{"formula": "YPt2B2C", "sg": "I4/mmm", "xc": "r2SCAN with the coupling to phonons", "Sommerfeld coefficient γ in r2SCAN [mJ/(mol K²)]": 12.82}
{"formula": "In11S16", "sg": "R-3m", "xc": "r2SCAN with the coupling to phonons", "Sommerfeld coefficient γ in r2SCAN [mJ/(mol K²)]": 12.07}